Simulation summary

Ba3InN (space group C2/m) | r²SCAN+rVV10 | formation energy -0.63 eV per atom
GeCl2 (space group P-3m1) | r²SCAN+D4 | formation energy -0.85 eV per atom